MACE-MPA-0 (machine-learned potential) predicts that orthorhombic Hf<sub>2</sub>PtPd intermetallic (Amm2, no. 38) has a volume of the conventional unit cell (8 atoms) of 150.0 Å³.
PBEsol gives tetragonal V<sub>2</sub>RhGa intermetallic (P4/mmm, no. 123) a volume of the conventional unit cell (4 atoms) of 52.95 Å³.
HSE06 gives monoclinic ZnCdO<sub>2</sub> (zinc cadmium oxide) (Cm, no. 8) a volume of the conventional unit cell (24 atoms) of 334.5 Å³.
r2SCAN gives trigonal K<sub>3</sub>BiV<sub>2</sub>O<sub>8</sub> (potassium bismuth vanadium oxide) (P-3m1, no. 164) a volume of the conventional unit cell (Z = 1) of 235.2 Å³ and a volume per atom of 16.80 Å³.
PBEsol gives tetragonal BaSb<sub>5</sub>O<sub>8</sub> (P4/m, no. 83) a volume of the conventional unit cell (Z = 1) of 233.7 Å³.
PET-OMat-S (machine-learned potential) gives hexagonal YCo<sub>3</sub>B<sub>2</sub> (yttrium cobalt boride) (P6/mmm, no. 191) a volume of the conventional unit cell of 65.23 Å³ and a number of atoms in the cell of 6.
PBE predicts that monoclinic Na<sub>2</sub>ZnSe<sub>2</sub> (sodium zinc selenide) (P2<sub>1</sub>/c, no. 14) has a volume of the conventional unit cell of 497.0 Å³ and a number of formula units Z of 4.
PET-OMat-S (machine-learned potential) gives hexagonal TiSiC<sub>2</sub> (P6<sub>3</sub>mc, no. 186) a volume of the conventional unit cell (8 atoms) of 95.42 Å³.
rev-vdW-DF2 gives 4H-stannic sulfide (P6<sub>3</sub>mc, no. 186) a volume of the conventional unit cell (Z = 2) of 138.3 Å³.
HSE06+D3 predicts that monoclinic TaNb<sub>2</sub>Se<sub>6</sub>H<sub>3</sub> (Cm, no. 8) has a volume of the conventional unit cell (Z = 2) of 400.0 Å³.
PET-MAD-S 1.6 (machine-learned potential) gives rhombohedral CaHg<sub>2</sub>Zn<sub>2</sub>S<sub>5</sub> (calcium mercury zinc sulfide) (R3m, no. 160) a volume of the conventional unit cell (hexagonal axes, 30 atoms) of 727.2 Å³.
r2SCAN+rVV10 predicts that tetragonal titanium(IV) oxide (P4<sub>2</sub>/nmc, no. 137) has a volume of the conventional unit cell of 58.31 Å³, a number of formula units Z of 2 and a volume per atom of 9.718 Å³.
rigid-ion Morse (force field) gives SrSnO3 (Imma) a volume of the conventional unit cell of 267.7 Å³ and a number of formula units Z of 4.
r2SCAN predicts that HgZn3TeSe3 (Pm) has a volume of the conventional unit cell of 205.2 Å³ and a number of atoms in the cell of 8.
HSE06+D3 gives monoclinic HgPtCl<sub>6</sub> (mercury platinum chloride) (C2/m, no. 12) a volume of the conventional unit cell of 409.9 Å³ and a number of formula units Z of 2.
r2SCAN+rVV10 gives As1 Ba2 Bi1 In1 (P21/m) a volume of the conventional unit cell (10 atoms) of 384.7 Å³ and a volume per atom of 38.47 Å³.